Simulation summary

According to DFT (PBEsol), Ag2 Mo1 (space group R$\bar{3}$m) has a heat of formation of 0.37 eV atom⁻¹. According to r2SCAN+rVV10, Pb1 Te4 Y5 (space group I4/m) has a density of states at the Fermi energy of 0.43 per eV per atom. At the TPSS level, Pt3 S5 Se5 Sn2 (space group P3m1) (under an applied pressure of 4 GPa) shows a mean density of states in a window of roughly ±0.4 eV centred on E$_{F}$ of 0.140 states/eV per atom. According to r2SCAN+rVV10, As2 Bi1 La4 Te1 (space group P2/m) has a C44 of 53.3 GPa, a C55 of 53.5 GPa, a C66 of 38.6 GPa, a C15 of -21.0 GPa, a C25 of 20.6 GPa and a C35 of -0.4 GPa. At the DD-RSH-CAM level, interstitial H in tetragonal LaOF (space group P4/nmm) shows a (+/-) defect level above the top of the valence band of 4.74 eV and a (+/-) defect level below the bottom of the conduction band of 3.31 eV. According to DFT (r2SCAN), Ca1 F6 K1 Pd1 (space group Imma) has a T$_{MF}$ of 162 K, a Weiss temperature of -168 K, a magnon bandwidth of 82 meV, a maximum magnon velocity of 47 km/s and a minimum spin-wave velocity of 1.7 km/s. According to r2SCAN+rVV10 shifted to the HSE06 gap, Br2 Ca3 Cu2 O4 (space group I4/mmm) has a refractive index extrapolated to infinite wavelength of 2.13, an optical dielectric constant of 4.56, a refractive index at a wavelength of 589 nm of 2.27, a birefringence in the long-wavelength limit of 0.363, a Δn(589 nm) of 0.505 and an Abbe number V$_{d}$ of 9.3. According to DFT (r2SCAN), F6 Pd1 Ti1 (space group R$\bar{3}$) (at a temperature of 600 K) has a frequency below which phonons contribute 50% of κ$_{L}$ of 48 cm⁻¹ and a frequency below which phonons contribute 90% of κ$_{L}$ of 151 cm⁻¹.